1. amorphous Al42Y36Si14Ta8 oxide: r²SCAN (remark: a learned potential made the glass) energy of formation per atom -3.345 eV per atom
2. Ca2Sn3O8 (C2/m): r²SCAN bulk elastic modulus 122 GPa
3. TlI-type silver monochloride: r²SCAN 4d orbital population per Ag atom (occupied states) 9.9, mean energy of the filled silver 4d states measured from the valence band edge -2.52 eV, 3p orbital population per Cl atom (occupied states) 5.6, mean energy of the filled chlorine 3p states measured from the valence band edge -3.22 eV
4. a-AsTeSe (atomic ratio As:Te:Se = 13:31:56): r2SCAN+rVV10 (remark: a learned potential made the glass) average Born effective charge of As 1.81 e, average Born effective charge of Se -0.85 e, average Born effective charge of Te 0.78 e
5. Ni4ZnAl3 (P4/mmm): r²SCAN reflectance at 450 nm 41 %, reflectance at 550 nm 40 %, reflectance at 633 nm 47 %, reflectance at 650 nm 50 %
6. GeAs4Se7 (P-3m1): r2SCAN+rVV10 (remark: has imaginary modes) minimum phonon frequency (negative if imaginary) -59 cm-1, highest phonon frequency ω_max 251 cm-1
7. LaPtGe3 (I4mm), -1.5% strain applied along the [001] axis: MACE-MPA-0 (machine-learned potential) E_strained − E_unstrained 1.295 meV per atom, tension-positive uniaxial stress -1.329 GPa
8. Cr3Co (Pm-3n): r²SCAN μ0M 0.016 T, spin polarisation at the Fermi level 2 %
9. tetragonal zirconium(IV) oxide, palladium substitutional on zirconium: r2SCAN with HSE06 band edges luminescence band width at 300 K for capture of an electron by the defect with charge 0 0.73 eV
10. EuB6 (europium hexaboride) (Pm-3m): r2SCAN+rVV10 Eu spin moment 6.72 μ_B
11. Ca6Zn2Al (Immm): r²SCAN bulk elastic modulus 28 GPa
12. TaCoP2 (Pnma): r²SCAN interband part of Im ε(ω) at a photon energy of 3 eV 13, interband part of Im ε(ω) at a photon energy of 5 eV 14
13. ordered SnTe0.25S0.75 (Pm): r2SCAN and r2SCAN+rVV10 (remark: signs depend on the cell's orientation) ionic contribution to the electro-optic coefficient r33 -9.32 pm/V, ionic contribution to the electro-optic coefficient r11 10.1 pm/V, ionic contribution to the electro-optic coefficient r21 5.99 pm/V, ionic contribution to the electro-optic coefficient r13 -3.58 pm/V, ionic contribution to the electro-optic coefficient r23 -3.36 pm/V, ionic contribution to the electro-optic coefficient r62 4.63 pm/V
14. Sr3P2S8 (P-3m1): r2SCAN shifted to the HSE06 gap calculated E_onset − Eg 0.96 eV, direct optical absorption onset E_onset at 10 μm⁻¹ 4.40 eV, direct absorption coefficient at 589 nm 0.00 per μm, ideal PCE at 0.5 μm absorber thickness (direct transitions only) 0.9 %
15. Nb3InSn (P2_1/m): r²SCAN lightness (L*) 77, colour parameter a* 0.00, color parameter b* 2, C* (CIELAB color) 2
16. post-aragonite barium carbonate: HSE06 calculated band-gap energy 6.5 eV
17. LiCa3OsO6 (R-3c): HSE06 calculated band-gap energy 2.7 eV
18. ordered Ga0.5Al0.5P (R3m), P 2p core electrons, reference: CoP, in space group 62: r²SCAN core-level binding energy referenced to the VBM 127.58 eV, XPS binding energy shift -1.92 eV, core-level shift in the initial-state approximation -2.56 eV, final-state contribution to the core-level shift 0.64 eV
19. LiCaYBr6 (P-31c), hydrogen interstitial, in the growth limit that most favours this defect: r2SCAN+rVV10 with HSE06 band edges defect formation energy at mid-gap 2.09 eV
20. Pt8Si2B (C2/m): r²SCAN bulk elastic modulus 227 GPa
21. wurtzite BeO (P63mc), vacancy of O next to a vacancy of O: r²SCAN (remark: v_O–v_O(-4) may not be converged) (4-/2-) charge transition level above the VBM 7.92 eV
22. AgGaSeS (Pc): PBEsol bulk elastic modulus 65 GPa
23. Sr3Te2Se (P-3m1), (10-12) surface, ending in Sr3Te2Se over Sr3Te2Se: r2SCAN+rVV10 γ_surf 0.5 J/m^2
24. Sb4Te3 (11-20) (R-3m), 6.5 Å slab: r²SCAN mean NN distance 2.830 angstrom, vertical distance between the film's topmost and bottommost nuclei 4.413 angstrom, smallest interatomic separation 2.733 angstrom